Computed values

Within LDA, TiAl7 in Fm-3m is found to have a unit cell volume (Z = 4) of 491.8 Å³.
Within mBEEF, YAl2In3Te6 in C2/m is found to have a cell volume V of 738.8 Å³ and a number of formula units Z of 2.